Calculated properties

LiCmPo2 (R-3m) was studied in r²SCAN+rVV10, where its electron DOS effective mass equals 0.74 m_e, its conduction-band effective DOS at 300 K equals 1.6e+19 per cm³, its separation between the lowest conduction band and the next one of the same spin equals 0.37 eV, its hole effective mass equals 0.58 m_e, its mh* (DOS) equals 1.3 m_e and its 300 K effective density of valence-band states NV equals 3.6e+19 per cm³.

Within r²SCAN+U, MnNbO4 (C2/m) is found to have an electron DOS effective mass of 2.6 m_e, a conduction-band effective DOS at 300 K of 1.1e+20 per cm³, a separation between the lowest conduction band and the next one of the same spin of 0.18 eV, a hole effective mass of 3.8 m_e, a mh* (DOS) of 6.6 m_e and a 300 K effective density of valence-band states NV of 4.3e+20 per cm³.